DFT results

Within HSE, monoclinic MoMnSr2O6 (C2/c, monoclinic) is found to have a computed Eg^dir of 1.93 eV.
rhombohedral InScN2 (R-3m, rhombohedral) was studied in GGA-PBEsol, where its E_form equals -0.94 eV per atom.
Within HSE, the Sc–N complex (Sc_Zr–N_O) in monoclinic ZrO2 (P21/c, monoclinic) (remark: N_O–Sc_Zr(+4) may not be converged; the host may rearrange around Sc_Zr(+1)) is found to have a complex binding energy (positive means attraction) for Fermi level at the host's own trapped hole's level of 0.88 eV.
tetragonal VPb2O4 (I4/mmm, tetragonal) was studied in optB88-vdW, where its volume per atom equals 14.0 Å^3/atom.
Mobile holes (h⁺) in orthorhombic Sn7GeO16 (Immm, orthorhombic) was studied in r2SCAN + SOC, where its S (900 K, doping 1e+18 cm⁻³) equals 691 uV/K, its S (900 K, doping 1e+19 cm⁻³) equals 493 uV/K, its S (900 K, doping 1e+20 cm⁻³) equals 296 uV/K and its S (900 K, doping 1e+21 cm⁻³) equals 113 uV/K.
Ba6HfO8 (Fm-3m) was studied in r²SCAN, where its κL along the highest-κ direction at 300 K (r2SCAN, BTE) equals 1.85 W/m·K.
Within r2SCAN and HSE06, cubic CrAsS (P213, cubic) is found to have a highest longitudinal-optic (LO) polar mode frequency of 359 cm^-1.
Within r2SCAN shifted to the HSE06 gap + SOC, tetragonal Bi5AuSr8 (I-4, tetragonal) is found to have a real part of the refractive index at 589 nm with the electric field perpendicular to c of 3.56 and a refractive index along the c axis at 589 nm of 3.36.
Within r²SCAN, Hf-site W in orthorhombic HfO2 (Pca21, orthorhombic) (remark: some electrons of W_Hf(-4) may be the host's own) is found to have a metastable (4-/5-) CTL above the VBM of 4.99 eV.
Within PET-OMAD-S (machine-learned potential), Zr2InN (P63/mmc) (+1% biaxial strain in the (11-20) plane) is found to have a lowest ω_opt(Γ) (< 0 if imaginary) of 56.24 cm^-1.
Nb3SeI3Br3Cl (P3m1) was studied in r2SCAN+rVV10 shifted to the HSE06 gap, where its long-wavelength index of refraction equals 2.80, its high-frequency dielectric constant ε∞ equals 7.87, its refractive index at a wavelength of 589 nm equals 3.18, its long-wavelength refractive-index anisotropy equals 0.461, its birefringence at 589 nm equals 0.133 and its direct absorption onset at α = 1 μm⁻¹ equals 1.49 eV.
CsNa2Tl3Cl6 (C2/m) was studied in r2SCAN+rVV10, where its E_form equals -1.65 eV per atom.
Within r²SCAN, Sc3GaN2 (P63/mmc) is found to have a magnetic moment per atom of 0.00 μB/atom.
Within r2SCAN+U, monoclinic SrFe3O13P3 (P21/m, monoclinic) (evaluated at temperature T = 600 K) is found to have a third- to second-order force ratio F3/F2 in percent at classical thermal displacements of 19, a percentage contribution of four-phonon processes to the scattering of heat-carrying phonons of 27 and an off-diagonal contribution to lattice thermal conductivity in percent of 48.
Within r²SCAN, stannite-type ZnCu2GeS4 (evaluated at temperature T = 600 K) is found to have a κL,a of 4.1 W/m·K, a b-direction phonon thermal conductivity kph of 4.1 W/m·K and a lattice thermal conductivity κl in the c direction of 3.6 W/m·K.
Hf on Ge's site next to interstitial H in α-quartz GeO2 (P3121) was studied in HSE, where its spin magnetic moment in the +1 charge state equals 0 Bohr magnetons.
As measured, VO2 (P21/c) has a cohesive energy of 5.96 eV per atom (heats of formation). As measured, VO2 (monoclinic, P21/c) has a density of 4.65 g/cm³ (X-ray density). Within r²SCAN, VO2 (P42nm) (no spin) is found to have a density ρ of 4.76 g/cc, an E_coh of 6.01 eV per atom and an electronic density of states at the Fermi level N(EF) of 0.943 per eV per atom.
Within HSE, orthorhombic Cd3MgS3Te (Pmn21, orthorhombic) (using the MgHg3S3Te cell parameters) is found to have a computed minimum direct band gap of 2.304 eV.
Within r²SCAN, tetragonal MnLa2O2Se2 (P-4m2, tetragonal) is found to have a Mn quadrupolar coupling constant CQ (absolute value) of 2.51 MHz, a highest nuclear quadrupole resonance frequency of manganese of 0.754 MHz, an electric field gradient (EFG) Vzz at selenium nuclei of 9.66 ×10²¹ V/m² and an asymmetry parameter of the electric field gradient at Se of 0.81.
Within r2SCAN with HSE06's shift, amorphous Ge30Se20S50 (at.%) (remark: a learned potential made the glass) is found to have a refractive index (1550 nm) of 2.145.
monoclinic C9H11NO3S (P21/m, monoclinic) was studied in HSE, where its computed Eg^dir equals 3.85 eV and its computed band gap including spin-orbit coupling equals 3.83 eV.
Within r²SCAN, monoclinic AuMnSb2 (Pm, monoclinic) is found to have a volume scaling exponent of the magnetic moment of 0.47 and a bulk modulus of elasticity of 69.9 GPa.
Within r²SCAN, tetragonal ZnFe2Sc3 (P4/mmm, tetragonal) is found to have a magnetic ordering temperature in the mean-field approximation of 1510 K, a ΘCW of 1510 K and an energy width of the spin-wave spectrum of 804 meV.
Within r2SCAN + SOC, n-type carriers in cubic MoAl6Cd4O16 (I-43m, cubic) is found to have a maximum S²σ/τ at 300 K of 3.0 ×10¹⁰ W/(m K² s), a maximum S²σ/τ at 600 K of 8.3 ×10¹⁰ W/(m K² s) and a maximum S²σ/τ at 900 K of 15 ×10¹⁰ W/(m K² s).